Computed values

| Formula | Space group | Theory | Refractive index n$_⊥$ for polarisation normal to c | Refractive index n$_c$ (E ∥ c) |
|---|---|---|---|---|
| CaMgSnF$_6$ | No. 149 | r²SCAN | 1.582 | 1.575 |
| CaMg$_2$WO$_6$ | No. 146 | r²SCAN | 1.968 | 1.932 |
| LaBiCu$_2$O$_2$S$_2$ | No. 99 | r²SCAN | 3.003 | 2.797 |
| BaGaAsO | No. 186 | r²SCAN | 3.004 | 2.233 |